Computed values

r2SCAN run on WNbRbO₆ (Imma) finished: net magnetic moment μ = 0.00 μ_B/atom
r2SCAN run on Cd₅NiLu (C2/m) finished: net magnetic moment μ = 0.00 μ_B/atom
r2SCAN+rVV10 run on Ni-lizardite (Ni₃Si₂O₉H₄) (remark: the magnetic order is undecided) finished: largest site-resolved magnetic moment = 1.66 Bohr magnetons, J_s = 0.40 T, energy by which FM order is favored over the best competing order = 0.0 meV per magnetic atom
r2SCAN+D4 run on HfC₂N₄ (C2/m) finished: net magnetic moment μ = 0.00 μ_B/atom